| Crystal | Space group | Functional | V/N [Å³/atom] |
|---|---|---|---|
| Br1 H1 I1 Lu1 | P3m1 | rev-vdW-DF2 | 23 |
| B1 Ir2 | Pnnm | r2SCAN meta-GGA | 12 |
| Bi1 Ge1 S4 Tl1 | P2₁/c | r²SCAN+rVV10 | 25 |
| C2 Ga1 Nb4 Pb1 | P6̄m2 | PET-MAD-S 1.6 (machine-learned potential) | 16 |